## hexagonal SnIrEr (space group P-62m), (10-10) facet, terminated by Er over Ir
r2SCAN results
work function φ: 3.67 eV

## cubic Ir3Mg3Si8 (space group F-43m), (1 1 1) facet, terminated by 3 Ir over Si
r2SCAN results
work function φ: 4.28 eV

## hexagonal IrTaB2 (space group P-6m2), (11-22) facet
PBEsol results
work function φ: 4.27 eV

## monoclinic Bi4As3S (space group Pm), (1 0 -1) facet, terminated by 2 Bi over AsS
r2SCAN+rVV10 results
work function φ: 3.99 eV

## Y6CN2 (space group C2/m), (20-1) surface
r2SCAN results
work function φ: 4.00 eV

## tetragonal ZrHfSb (space group P4/nmm), (1 1 2) facet
r2SCAN results
work function φ: 3.81 eV

## orthorhombic MoPuB4 (space group Pbam), (1 0 0) facet, terminated by B (out of PuMoB2) over B, PuMoB (out of PuMoB2) and B
r2SCAN results
work function φ: 4.00 eV

## tetragonal CrGaPtO6 (space group P42nm), (0 0 1) facet, terminated by GaO2 over PtO2
r2SCAN results
work function φ: 6.61 eV

## D019 GaMn3, (10-10) facet
r2SCAN results
work function φ: 4.34 eV

## hexagonal MoTe (space group P63/m), (21-30) facet
r2SCAN+rVV10 results
work function φ: 5.10 eV

## cubic Pt2Ba (space group Fd-3m), (1 1 0) facet, terminated by half a layer of Pt over BaPt
r2SCAN results
work function φ: 3.31 eV

## hexagonal Zr6SiSb2 (space group P-62m), (10-10) facet, terminated by Zr over Sb
r2SCAN results
work function φ: 3.75 eV

## hexagonal Co12Zr2P7 (space group P-6), (11-20) facet, terminated by Co over Zr2P, Co, CoP and CoP
r2SCAN results
work function φ: 3.75 eV

## Ta (space group Fm-3m), (001) surface
r2SCAN results
work function φ: 4.58 eV
experimental value: Ta (Im-3m): work function = 4.15 eV (single crystal, (001) face)

## tetragonal GaRhSc2 (space group P4/mmm), (1 0 3) facet
r2SCAN results
work function φ: 3.72 eV

## monoclinic Zr2Sc6N (space group C2/c), (1 1 0) facet, terminated by Sc over Sc and Zr
r2SCAN results
work function φ: 3.09 eV